First-principles data

[r2SCAN] Sc12Ni6Au (Im-3): site-projected magnetic moment of Sc = 0.08 Bohr magnetons, site-projected magnetic moment of Ni = 0.05 Bohr magnetons